Calculated properties

When p-type conduction in tetragonal CuLaOTe in P4/nmm, #129 is calculated with HSE06 + SOC, the thermoelectric power (TEP) at 900 K with doping of 1e+18 per cubic centimetre is 608 μV K⁻¹, the thermoelectric power (TEP) at 900 K with doping of 1e+19 per cubic centimetre is 411 μV K⁻¹, the thermoelectric power (TEP) at 900 K with doping of 1e+20 per cubic centimetre is 226 μV K⁻¹ and the thermoelectric power (TEP) at 900 K with doping of 1e+21 per cubic centimetre is 95 μV K⁻¹.
We ran r2SCAN on monoclinic O₄Zn₂Zr in Cc, #9 and found that its E_f is -2.49 eV atom⁻¹.
We ran HSE06 on Au(H5O2)(NO3)4·H2O in C2/c and found that its theoretical band gap E_g is 3.89 eV.
We ran r2SCAN on tetragonal Ag₃CuZn₁₂ in P4/mmm, #123 and found that its width of the hyperbolic region is 0.00 eV and its average interband ε₂ between 800 and 2500 nm is 26.
We ran HSE06 on Cuᵢ-S_O in monoclinic HfO₂ (remark: S_O–Cu_i(+6) may not be converged; a level of S_O–Cu_i may be missing) and found that its transition level (6+/4+) above E_v is 1.03 eV and its transition level (6+/4+) below E_c is 4.65 eV.
We ran r²SCAN+rVV10 on hexagonal LaCu₂(101̄0) grown on hexagonal MgTe(101̄0) and found that its minimum interfacial distance is 2.58 Å and its interfacial dipole energy is -0.567 eV.
When CaPtSn in P-62m is calculated with r2SCAN, the width of the hyperbolic region is 0.00 eV and the average interband ε₂ between 800 and 2500 nm is 29.
When rhombohedral LaMg₃Sb₃ in R3̄, #148 is calculated with r²SCAN+rVV10, the principal EFG component V_zz at the La site is 0.21 ×10²¹ V/m², the EFG asymmetry parameter η at the La site is 0.00, the La quadrupolar coupling magnitude is 1.06 MHz, the position of the highest-frequency peak in the lanthanum NQR spectrum is 0.227 MHz, the principal EFG component V_zz at the Mg site is 0.29 ×10²¹ V/m² and the EFG asymmetry parameter η at the Mg site is 0.51.
When a neutral S vacancy (next to 2 Ta and 1 Zr) in a sheet of Zr2TaS6 (27-atom cell) is calculated with rev-vdW-DF2 (remark: doubtful), the D(E) averaged from about 0.4 eV below to about 0.4 eV above E_F is 0.354 states/eV per atom.
We ran PET-OMat-S (machine-learned potential) on tetragonal Ta₈V in I4/mmm, #139 and found that its lowest q = 0 optical phonon frequency ν_opt (minus sign if imaginary) is 70.67 1/cm.
We ran HSE06 + SOC on holes in Ba3Bi2O6 in P-1 (remark: The holes are so heavy that they may hop rather than move in bands, which the calculation assumes) and found that its thermoelectric power (TEP) at 300 K with doping of 1e+18 per cubic centimetre is 655 μV K⁻¹, its thermoelectric power (TEP) at 300 K with doping of 1e+19 per cubic centimetre is 457 μV K⁻¹ and its thermoelectric power (TEP) at 300 K with doping of 1e+20 per cubic centimetre is 259 μV K⁻¹.
We ran revTPSS on orthorhombic As₅Ga₃Sb₂ in Imm2, #44 and found that its reciprocal of the direction-averaged inverse hole effective mass is 0.377 mₑ.